DFT results

C₁₁H₁₈N₂O₂ [No. 2] by r²SCAN+rVV10 shifted to the HSE06 gap -> photon energy hν at the 1 per micron onset of direct absorption 5.95 eV, theoretical absorption onset relative to the band gap 0.05 eV, photon energy hν at the 10 per micron onset of direct absorption 6.04 eV, α at 589 nm (direct transitions only) 0.00 per μm, maximum theoretical PV efficiency for a 0.5-micrometer-thick absorber (direct absorption only) 0.0 %
Rb2CeU3O12 [R-3m] by r²SCAN shifted to the HSE06 gap -> photon energy hν at the 1 per micron onset of direct absorption 3.87 eV, theoretical absorption onset relative to the band gap 0.31 eV, photon energy hν at the 10 per micron onset of direct absorption 4.03 eV, α at 589 nm (direct transitions only) 0.00 per μm, maximum theoretical PV efficiency for a 0.5-micrometer-thick absorber (direct absorption only) 0.1 %
C11H8Cl2N2OS [P-1] by r²SCAN+rVV10 shifted to the HSE06 gap -> photon energy hν at the 1 per micron onset of direct absorption 4.38 eV, theoretical absorption onset relative to the band gap 0.03 eV, photon energy hν at the 10 per micron onset of direct absorption 4.39 eV, α at 589 nm (direct transitions only) 0.00 per μm, maximum theoretical PV efficiency for a 0.5-micrometer-thick absorber (direct absorption only) 0.0 %
YSeF [P63/mmc] by r²SCAN shifted to the HSE06 gap -> photon energy hν at the 1 per micron onset of direct absorption 3.59 eV, theoretical absorption onset relative to the band gap 0.88 eV, photon energy hν at the 10 per micron onset of direct absorption 3.72 eV, α at 589 nm (direct transitions only) 0.00 per μm, maximum theoretical PV efficiency for a 0.5-micrometer-thick absorber (direct absorption only) 0.7 %